DFT results

## ThCuSbSe (P21/c)
DFT-r2SCAN results
total magnetic moment: 0.00 μB per formula unit

## Ca(OCN)2 (Immm)
rev-vdW-DF2 results
total magnetic moment: 0.00 μB per formula unit

## HfHF3 (R-3m)
DFT-r2SCAN results
total magnetic moment: 0.00 μB per formula unit

## Zr3Co (Cmcm)
DFT-r2SCAN results
total magnetic moment: 0.00 μB per formula unit

## AgAsS (Pnma)
DFT-r2SCAN results
total magnetic moment: 0.00 μB per formula unit

## SrPdHfTe3 (Cmcm)
r2SCAN+rVV10 results
total magnetic moment: 0.00 μB per formula unit

## Cd2Pt2O7 (Fd-3m)
DFT-r2SCAN results
total magnetic moment: 0.00 μB per formula unit

## Ca3MnO4 (C2/m)
PBE+U results
remark: other calculations of this phase find no net moment
total magnetic moment: 5.00 μB per formula unit

## Y2OCl4 (P21/m)
r2SCAN+rVV10 results
total magnetic moment: 0.00 μB per formula unit

## MnFeSi (P63/mmc)
DFT-PBEsol results
remark: another spin order may be lower
total magnetic moment: 2.64 μB per formula unit

## Ac3Bi2Sb (I4/mmm)
DFT-r2SCAN results
total magnetic moment: 0.00 μB per formula unit

## Ce3Pd3Bi4 (I-43d)
revPBE+D3 results
total magnetic moment: 0.00 μB per formula unit